When amorphous Si93Sr7 oxynitride with 78% N is calculated with r2SCAN+rVV10 (remark: a learned potential made the glass), the mass density (ρ) is 3.111 g/cm³, the Young's modulus is 210.950 GPa, the mean coordination of the cations is 4.245, the average bond length d$_{avg}$ is 1.837 angstrom and the energy of formation ΔE$_f$ is -1.489 eV per atom. When Ca$_2$ScIO$_6$ (R3, #146) is calculated with LC-ωPBE, the volume is 13.2 Å³/atom.